DFT results

At the r2SCAN+rVV10 level, a film of Au (111) [Fm-3m] on CdSe (111)A [F-43m], coincidence cell 4 shows a d_min (film–substrate) of 2.49 angstrom and a potential step due to the interface dipole of -0.0172 eV. According to r²SCAN, Pd2NbGa (P4/mmm, tetragonal) has an EFG Vzz (Pd) of 1.90 ×10²¹ V/m², a Pd-site field-gradient asymmetry parameter of 0.00, an abs(CQ) for Pd of 30.3 MHz, a highest Pd NQR frequency of 9.09 MHz, an EFG Vzz (Nb) of -2.06 ×10²¹ V/m² and a Nb-site field-gradient asymmetry parameter of 0.00. According to HSE06, CaPdIO6 (P-31c, trigonal) has a calculated bandgap energy of 2.2 eV. At the r²SCAN level, the 119Sn Mössbauer spectrum of La2Cu4InSn3 (P-4m2, tetragonal) shows an average isomer shift relative to CaSnO3 or SnO2 of 1.73 mm/s. At the r2SCAN+rVV10 level, a film of HfB2 (10-11) [P6/mmm] on AlSb (110) [F-43m] (remark: this method failed a lab check: work of separation) shows a work of interfacial separation of 1.77 J/m². According to r²SCAN, Sr3AuZn (Pmmn, orthorhombic) has an absorption cross section per particle volume (C_abs/V) for a small sphere immersed in water, 400 to 700 nm of 54 μm²/μm³ and an absorption cross section per particle volume (C_abs/V) for a small sphere immersed in water, 700 to 1350 nm of 5.8 μm²/μm³. According to r2SCAN+rVV10, Pd5PtSe12 (C2/m) has a maximum ρλ over the transport axes of 49.4 ×10⁻¹⁶ Ω m². According to r²SCAN, copper-yttrium metallic glass (57 at.% Cu and 43 at.% Y) (remark: a learned potential made the glass; this method failed its lab check) has an overall thermal conductivity λ at room temperature of 5.08 W/m·K, an electron thermal conductivity at room temperature of 4.61 W/m·K and a vibrational thermal conductivity κ_vib (300 K) of 0.47 W/m·K. According to r2SCAN+rVV10, KInSiS4 (Cmcm, orthorhombic) has a CBM effective mass of 0.36 m0. At the r2SCAN+rVV10 with HSE06 band edges level, F-43m ScPdSb(110) on I-42d CuGaS2(110) shows a VBM of ScPdSb relative to CuGaS2 of 1.26 eV and a CBM of ScPdSb relative to CuGaS2 of -0.524 eV. According to r²SCAN, AgInHfS4 (Imma) has a S 3p orbital occupancy per atom of 4.7 and a normalized first moment of the occupied S 3p projected density of states about the VBM of -2.71 eV. At the DD-RSH-CAM level, the F_O defect in ε-Bi2O3 (Wyckoff 4c, x = 0.25, y = 0.25, z = 0.49) shows a trap level Et − Ev (−1/+1) of 3.73 eV and a trap depth Ec − Et (−1/+1) of 0.22 eV. At the r²SCAN level, Ru2Ga3 (I4/mmm, tetragonal) shows a G of 74.5 GPa, a Young's modulus of 198 GPa, a Poisson's ratio (μ) of 0.33, a volumetric mass density of 9.91 g/cc, a bulk modulus under hydrostatic loading of 192 GPa and a Ranganathan–Ostoja-Starzewski anisotropy index of 0.11. At the r²SCAN level, the (1 0 5) surface of La3InTe2 (Immm, orthorhombic) shows an E_surf of 0.6 J/m². At the HSE06 level, HgZn8 (I4/mmm) shows a formation energy per atom of 0.1 eV/atom. According to r2SCAN+rVV10, PbReO4Cl (C2/m, monoclinic) has a closest Re–O contact distance of 1.72 angstrom, a closest Pb–O contact distance of 2.53 angstrom and a closest Pb–Cl contact distance of 2.71 angstrom. According to r2SCAN+rVV10, K2CaCdBi2 (Ibam, orthorhombic) has a closest Cd–Bi contact distance of 3.06 angstrom, a closest Ca–Bi contact distance of 3.16 angstrom and a closest K–Bi contact distance of 3.54 angstrom. According to r²SCAN, the (1 0 0) surface of MnNiCu2 (I-4m2, tetragonal) (film thickness 3.6 Å) has a mean NN distance of 2.421 angstrom, a film thickness measured between the outermost atomic centers of 2.234 angstrom and a smallest interatomic separation of 2.392 angstrom. At the AM05 level, SrCu3Ge4O12 (Im-3, cubic) (remark: doubtful: it includes the strain energy of another functional's geometry) shows a formation energy per atom of -1.5 eV/atom. At the GGA-PBEsol level, InP2O4Br (P4/mmm, tetragonal) shows an average DOS within approximately ±0.2 eV of the Fermi level of 0.124 states/eV per atom. According to r²SCAN, SrCaGaSi (Amm2, orthorhombic) has an abs(CQ) for Ca of 1.20 MHz, a highest Ca NQR frequency of 0.258 MHz, an EFG Vzz (Ga) of -3.32 ×10²¹ V/m², a Ga-site field-gradient asymmetry parameter of 0.78, an abs(CQ) for Ga of 13.7 MHz and a highest Ga NQR frequency of 7.52 MHz. At the r²SCAN level, YSc5Al6 (Immm, orthorhombic) (remark: metallic, and in good metals electrons carry most of the heat) shows a Pugh's ratio B/G of 1.83, a vl of 6.39 km/s, a shear wave velocity of 3.59 km/s, an average speed of sound of 4.00 km/s, a Debye temp. of 440 K and a minimum lattice thermal conductivity of 1.0 W/m·K. According to r2SCAN and HSE06, SrTiIrO6 (P312) has a largest thickness-shear coupling k² of 1.8 %, a maximum effective transverse piezoelectric coefficient e31,f of 0.84 C/m2 and a largest energy harvesting figure of merit e31,f²/ε of 2.2 GPa. According to r²SCAN, Sr on Hf's site next to Sr on Hf's site in monoclinic HfO2 (P21/c) (remark: the host may rearrange around Sr_Hf–Sr_Hf(+1); a lower state of Sr_Hf–Sr_Hf(+1) may be missing; the host may rearrange around Sr_Hf–Sr_Hf(0)) has a trap level Et − Ev (0/+1) of 0.10 eV.